Within r2SCAN+U, orthorhombic V3MgO7 (Pmmn) is found to have a unit cell volume of 263.3 Å³, a number of formula units Z of 2 and a volume per atom of 11.97 Å³.
w-indium nitride was studied in GFN1-xTB (tight binding), where its unit cell volume (4 atoms) equals 69.65 Å³.
hexagonal V3TaC4 (P-6m2) was studied in DFT (LDA), where its unit cell volume (8 atoms) equals 87.21 Å³.
Within DFT-r2SCAN, tetragonal Mg2CuO2Cl2 (I4/mmm) is found to have a unit cell volume of 218.5 Å³ and a number of atoms in the cell of 14.
Within LDA+U, cubic sodium oxide (Pn-3m) is found to have a unit cell volume (6 atoms) of 117.9 Å³.
monoclinic SnHgCu2S2Te2 (C2) was studied in DFT-r2SCAN, where its unit cell volume (Z = 2) equals 408.1 Å³.
alpha-germanium telluride (R3m) was studied in r2SCAN+rVV10, where its unit cell volume (hexagonal axes) equals 163.3 Å³, its number of formula units Z equals 3 and its volume per atom equals 27.21 Å³.
trigonal Mg7BeS6Se2 (P3m1) was studied in PET-MAD-S 1.6 (machine-learned potential), where its unit cell volume (Z = 1) equals 360.5 Å³ and its volume per atom equals 22.53 Å³.
orthorhombic AlInZr2 (Cmmm) was studied in DFT-r2SCAN, where its unit cell volume equals 165.3 Å³ and its number of atoms in the cell equals 8.
rhombohedral MoDy6O12 (R-3) was studied in r2SCAN+rVV10, where its unit cell volume (hexagonal axes) equals 759.2 Å³ and its number of formula units Z equals 3.
Within DFT-PBEsol, hexagonal NiCo3Mo2 (P-6m2) (remark: doubtful) is found to have a unit cell volume of 72.43 Å³, a number of atoms in the cell of 6 and a volume per atom of 12.07 Å³.
Within DFT-PBEsol, Sn5Te7 (C2/m) is found to have a unit cell volume of 750.7 Å³ and a number of formula units Z of 2.